Calculated properties

r²SCAN shifted to the HSE06 gap run on tetragonal Li2AcPuF8 (space group I-4, tetragonal) finished: refractive index at 589 nm (across c) = 1.51, refractive index at 589 nm (along c) = 1.53
HSE06 run on orthorhombic Cu4SnS4 (space group Pnma, orthorhombic) finished: calculated band gap = 0.6 eV; vs measured: band gap = 0.92 eV